* orthorhombic AgBiSCl2 (space group Cmcm), S-on-Cl antisite, optimal growth conditions for forming the defect: r2SCAN with HSE06 band edges formation energy with Fermi level at valence band top (charge +1) 0.67 eV, formation energy with Fermi level at valence band top (charge 0) 0.71 eV, formation energy with Fermi level at valence band top (charge -1) 1.13 eV